Al4P2AsSb (R3m, #160) by GFN1-xTB (tight binding) => unit-cell volume (hexagonal axes, 24 atoms) 532.3 Å³